r²SCAN+SOC predicts that neutral antisite Ge on the Sn sublattice in SnGe5 [Pmm2, orthorhombic] (24 atoms/cell) has a density of states within about 0.4 eV of the Fermi level of 0.037 states/eV per atom. r²SCAN+rVV10 with HSE06 band edges gives tetragonal yttrium phosphate (100) grown on zircon-type zirconium silicate (100) a valence offset (film less substrate) of -0.0446 eV and a conduction offset (film less substrate) of 1.34 eV. DFT (r2SCAN) predicts that CaNi3Se4 [P21/c] has a net magnetic moment of 0.00 μB per atom. r²SCAN+rVV10 gives RbZnRuBr6 [P312] an energy above hull of 64 meV/atom, a cohesive energy of 2.93 eV/atom and a density of 4.23 g/cm³. r²SCAN+U+rVV10 predicts that CoHfF6 [C2/m, monoclinic] has a field gradient Vzz (Co) of -9.16 ×10²¹ V/m², a field gradient's asymmetry (Co) of 0.08, a quadrupole coupling size (Co) of 93.1 MHz, a highest NQR line (Co) of 19.9 MHz, a field gradient Vzz (Hf) of 21.6 ×10²¹ V/m² and a field gradient's asymmetry (Hf) of 0.93. optB86b-vdW gives MgCd2ZnO4 [R3m] (+3.6% shear strain between [0001] and [11-20]) a calculated smallest direct gap of 0.232 eV. DFT (r2SCAN) predicts that RbNi2Se3 [R-3m, rhombohedral] has a mean Bader charge (Rb) of 0.81 e, a mean Bader charge (Ni) of 0.39 e and a mean Bader charge (Se) of -0.53 e. HISS gives MoAlSi [P3212] (on the lattice of TaAlSi) a density of states within about 0.2 eV of the Fermi level of 0.436 states/eV per atom. hybrid DFT (HSE06) gives Cs2TlPCl6 [Fm-3m, cubic] a calculated least direct gap of 1.44 eV, a calculated band gap with spin-orbit coupling of 1.02 eV and a calculated least direct gap with spin-orbit coupling of 1.02 eV. DFT (r2SCAN) gives NaTi(CN2)2 [Pbcn, orthorhombic] a largest atomic moment of 0.68 μB, a magnetisation of 0.12 T and a lead of parallel spins over the best other order of 9 meV per magnetic atom. r²SCAN+rVV10 predicts that the 121Sb Mössbauer spectrum of La2CuSb4 [P-4m2] has a mean isomer shift against InSb of -0.17 mm/s. r²SCAN+rVV10 gives a-Hf0.77Ti0.23O2 (remark: a learned potential made the glass) a density of 8.39 g/cm³. r²SCAN+rVV10 gives MnInGaS4 [R3m, rhombohedral] (at T = 300 K) a frequency below which heat is carried (50%) of 52 cm-1 and a frequency below which heat is carried (90%) of 110 cm-1. r²SCAN+rVV10 shifted to the HSE06 gap predicts that C24H26N2O14Zn2 [P-1] has a calculated onset above band gap of 0.05 eV, an onset of direct absorption at 10 per μm of 4.14 eV, a direct absorption at 589 nm of 0.00 per μm and an efficiency of an ideal solar cell 0.5 μm thick by direct absorption of 2.5 %. r²SCAN0 gives KCu4AsS4 [P21] a calculated least direct gap of 3.33 eV. RPA+ on r²SCAN's orbitals gives B_i diffusion in GeO2 (germanium dioxide) (α-quartz, q = +1) (remark: this method missed its lab check) a migration barrier (in all three dimensions) of 2.94 eV. r²SCAN+U predicts that BaTiF5 [C2/c, monoclinic] has a hole mass (along c) of 41 m_e. DFT (r2SCAN) gives Bi2Mg4O9 [P-3c1] a bulk over shear modulus of 1.83, a longitudinal sound speed of 6.18 km/s, a transverse sound speed of 3.48 km/s, a mean sound speed of 3.87 km/s, a Debye temperature of 510 K and a minimum lattice thermal conductivity of 1.4 W/(m K). DFT (r2SCAN) predicts that MnFe2Ru [I4/mmm, tetragonal] has a states at the Fermi level of 0.84 per eV per atom. r²SCAN+rVV10 gives Mg2HgCdSe4 [I-42m, tetragonal] (at T = 300 K) a frequency below which heat is carried in 100 nm grains (50%) of 63 cm-1 and a frequency below which heat is carried in 100 nm grains (90%) of 106 cm-1. hybrid DFT (HSE06) gives Sn migration by the interstitial mechanism in InGaAs2 (ordered zinc-blende, charge +2) (remark: In r2SCAN a form with the displaced host atom further from the guest, or the host further rearranged, lies up to 0.1 eV below the lowest compact form) a migration barrier (within the (0 0 1) plane) of 0.94 eV. DFT (r2SCAN) gives MnAuS2 [R-3m, rhombohedral] a nearest neighbours (Au–S) of 2.28 Å and a nearest neighbours (Mn–S) of 2.45 Å. DFT (r2SCAN) predicts that MgCdS2 [P-4m2, tetragonal] (remark: signs depend on the cell's orientation) has a second-harmonic coefficient (d31) of -6.34 pm/V. DFT (r2SCAN) gives Mg2CuN [Cmcm] (remark: metallic, and in good metals electrons carry most of the heat) a bulk over shear modulus of 1.71, a longitudinal sound speed of 6.01 km/s, a transverse sound speed of 3.44 km/s, a mean sound speed of 3.82 km/s, a Debye temperature of 478 K and a minimum lattice thermal conductivity of 1.3 W/(m K). r²SCAN+U gives double perovskite Sr2MnUO6 an elastic constant (C11) of 190 GPa, an elastic constant (C12) of 86.4 GPa, an elastic constant (C13) of 91.3 GPa, an elastic constant (C22) of 176 GPa, an elastic constant (C23) of 86.6 GPa and an elastic constant (C33) of 178 GPa. DFT (r2SCAN) predicts that a neutral Pd vacancy in Ti2Pd9Sb [P4/mmm] (Pd-rich) has a formation energy of 0.95 eV. hybrid DFT (HSE06) gives C2H2BrN3 [Pbca, orthorhombic] a calculated band gap of 5.90 eV. r²SCAN+rVV10 gives Ni(NH3)4(SCN)2 [C2/m, monoclinic] an other spins edge below the valence band top of 0.27 eV and an other spins edge above the conduction band bottom of 0.55 eV. DFT (r2SCAN) gives hexagonal PtPb a permittivity at 633 nm (ε1) of -13 and a permittivity at 633 nm (ε2) of 16. DFT (r2SCAN) gives Fe4Sb12Te [Im-3] a net magnetic moment of 0.00 μB per atom. r²SCAN+rVV10 predicts that Ni2VTe3 [P21/m, monoclinic] has a mean Bader basin volume (Ni) of 12.9 Å³, a mean Bader basin volume (V) of 10.8 Å³ and a mean Bader basin volume (Te) of 31.7 Å³. hybrid DFT (HSE06) predicts that K2ZnCoF6 [Fm-3m, cubic] has a calculated band gap of 5.14 eV.